* Li₃Br₃(ClO₂)₂ [P2, no. 3]: r2SCAN+rVV10 total spin moment 0.00 μB/formula unit
* Pd2PbBi4 [I4/mmm]: optB86b-vdW total spin moment 0.00 μB/formula unit
* Mo₃Pt₃C [C2/m, no. 12]: r²SCAN total spin moment 0.00 μB/formula unit
* Nb2MoSe4Te2 [P3m1]: r2SCAN+rVV10 (remark: another spin order may be lower) total spin moment 1.70 μB/formula unit
* FeMn₂Ni₃ [P4mm, no. 99]: PBEsol (remark: another spin order may be lower) total spin moment 5.41 μB/formula unit
* LaCo₂Ge₂ [I4/mmm, no. 139]: r²SCAN total spin moment 0.00 μB/formula unit
* MnPdAs [P4/nmm, no. 129]: r²SCAN total spin moment 4.04 μB/formula unit
* Ruddlesden-Popper rubidium tetrachlorocadmate: r2SCAN+rVV10 total spin moment 0.00 μB/formula unit
* CuAsTeSe [P2₁/m, no. 11]: r2SCAN+rVV10 total spin moment 0.00 μB/formula unit
* Ca2BeF6 [C2/c]: PBE total spin moment 0.00 μB/formula unit
* Rb₂CdBr₂F₂ [I4/mmm, no. 139]: r2SCAN+rVV10 total spin moment 0.00 μB/formula unit
* zircon-type dysprosium orthoarsenate: PBEsol+U (remark: other calculations of this phase find no net moment) total spin moment 5.00 μB/formula unit
* Co₂Ga₃ [I4/mmm, no. 139]: LDA (remark: the magnetic order is undecided) total spin moment 1.15 μB/formula unit
* BaCdMn₂O₆ [P6̄m2, no. 187]: r²SCAN (remark: another spin order may be lower) total spin moment 6.00 μB/formula unit
* ErCo₃Si₂ [Imma, no. 74]: r²SCAN (remark: 4f moments left out) total spin moment 0.00 μB/formula unit
* Zr₂TiO₃ [P6̄2m, no. 189]: r2SCAN+U (remark: the magnetic order is undecided) total spin moment 0.00 μB/formula unit
* K₂CaUSe₄ [P2/m, no. 10]: r2SCAN+rVV10 total spin moment 2.0 μB/formula unit
* NpCoSi₂ [Cmcm, no. 63]: PBE total spin moment 0.00 μB/formula unit
* ErRh₂Si [R3̄m, no. 166]: PBE (remark: 4f moments left out) total spin moment 0.00 μB/formula unit
* Cu2FeSnSe4 [I-42m]: PBEsol total spin moment 0.00 μB/formula unit
* CoSe₂Cl₂ [P2/m, no. 10]: r2SCAN+rVV10 total spin moment 0.00 μB/formula unit
* Mg₂SnTe₂I₂ [P3̄m1, no. 164]: r2SCAN+rVV10 total spin moment 0.00 μB/formula unit
* 2H-LiNbSe₂ [P6₃/mmc, no. 194]: r2SCAN+rVV10 total spin moment 0.00 μB/formula unit
* Ni₃Ag [Pmm2, no. 25]: HISS (remark: doubtful: the cell isn't fully relaxed; another spin order may be lower) total spin moment 3.02 μB/formula unit